First-principles data

- Ca2Ge7O16 (P-4b2): r²SCAN relative change in cell parameter a (%) for a relative volume change of 1% 0.37, percent expansion of the c axis for 1% volume expansion 0.26
- YbFe4Al8 (#139): r²SCAN relative change in cell parameter a (%) for a relative volume change of 1% 0.34, percent expansion of the c axis for 1% volume expansion 0.33
- InGeSe3 (P-31m): r2SCAN+rVV10 relative change in cell parameter a (%) for a relative volume change of 1% 0.13, percent expansion of the c axis for 1% volume expansion 0.74
- cupromolybdite (Cu3Mo2O9): r²SCAN relative change in cell parameter a (%) for a relative volume change of 1% 0.58, axial strain ε_b (%) at a volume strain of 1% 0.00, percent expansion of the c axis for 1% volume expansion 0.42
- Ba3Al2Si2 (#71): r²SCAN relative change in cell parameter a (%) for a relative volume change of 1% 0.27, axial strain ε_b (%) at a volume strain of 1% 0.36, percent expansion of the c axis for 1% volume expansion 0.37
- Sr3Fe2O7 (#139): r2SCAN+U relative change in cell parameter a (%) for a relative volume change of 1% 0.34, percent expansion of the c axis for 1% volume expansion 0.32
- SrAl2Ge2 (#164): r²SCAN relative change in cell parameter a (%) for a relative volume change of 1% 0.31, percent expansion of the c axis for 1% volume expansion 0.39
- Nb4CoP (P4/mcc): r²SCAN relative change in cell parameter a (%) for a relative volume change of 1% 0.34, percent expansion of the c axis for 1% volume expansion 0.33
- Mg2CdTeSe2 (#36): r2SCAN+rVV10 relative change in cell parameter a (%) for a relative volume change of 1% 0.33, axial strain ε_b (%) at a volume strain of 1% 0.35, percent expansion of the c axis for 1% volume expansion 0.32
- Zr6RuTe2 (#189): r²SCAN relative change in cell parameter a (%) for a relative volume change of 1% 0.32, percent expansion of the c axis for 1% volume expansion 0.35
- Ca2Cu (#62): r2SCAN+rVV10 relative change in cell parameter a (%) for a relative volume change of 1% 0.46, axial strain ε_b (%) at a volume strain of 1% 0.21, percent expansion of the c axis for 1% volume expansion 0.32
- TaMo2O6 (P42nm): r2SCAN+U relative change in cell parameter a (%) for a relative volume change of 1% 0.37, percent expansion of the c axis for 1% volume expansion 0.25